First-principles data

Calculations on Lu₃Au₃Sb₄ (No. 220) with r2SCAN yield an electron effective mass of 0.26 m_e. With r2SCAN+D3(BJ), we obtain for C₇H₃ClN₂O₂ (No. 2) (at a pressure of 1.5 GPa) (remark: doubtful) an electron effective mass of 7.19 m_e. Calculations on Lu₂Zn₂AsSbO₂ (No. 99) with PBEsol (remark: doubtful) yield an electron effective mass of 0.18 m_e. Calculations on Mg2SeTe (P4/mmm) with TASK yield an electron effective mass of 0.29 m_e. With r2SCAN, we obtain for NaLi₂NpS₄ (No. 119) an electron effective mass of 3.70 m_e. Calculations on CaSnSeO₆ (No. 149) with r2SCAN yield an electron effective mass of 0.48 m_e. Calculations on KBiMn₂Cl₈ (No. 2) with r2SCAN+U+rVV10 yield an electron effective mass of 2.30 m_e. Calculations on calcite-type manganese carbonate with r2SCAN+U yield an electron effective mass of 1.50 m_e. Calculations on rock-salt magnesium sulfide (No. 225) with AM05 yield an electron effective mass of 0.34 m_e. With r2SCAN+rVV10, we obtain for Ag2HfTe3 (C2/m) an electron effective mass of 0.99 m_e. With r2SCAN+rVV10, we obtain for K5Pa3Se8 (R-3m) an electron effective mass of 9.70 m_e. Calculations on CaFeSbO5 (C2/c) with r2SCAN+U yield an electron effective mass of 2.70 m_e. Calculations on Na₁₄Mn₂O₉ (No. 147) with r2SCAN+U yield an electron effective mass of 0.34 m_e. With r2SCAN+rVV10, we obtain for C₁₈H₃₆B₂₀Cu₂ (No. 2) an electron effective mass of 4.80 m_e. Calculations on Li₄FeNbTe₂O₁₂ (No. 1) with r2SCAN+U yield an electron effective mass of 1.00 m_e. Calculations on C₁₅H₂₀Cl₂NRh (No. 11) with r2SCAN+rVV10 yield an electron effective mass of 4.10 m_e.